Calculated properties

1. CuBSeS (space group Cc), Tb on Cu's site, in the growth that favours it most: r2SCAN with HSE06 band edges (remark: further charges may be stable) formation energy with the Fermi level at midgap 4.99 eV
2. TiSn$_7$O$_{16}$ (space group Immm), valence-band holes: HSE06 + SOC S at carrier concentration 1e+18 cm⁻³ and T = 900 K 692 uV/K, S at carrier concentration 1e+19 cm⁻³ and T = 900 K 494 uV/K, S at carrier concentration 1e+20 cm⁻³ and T = 900 K 298 uV/K, S at carrier concentration 1e+21 cm⁻³ and T = 900 K 119 uV/K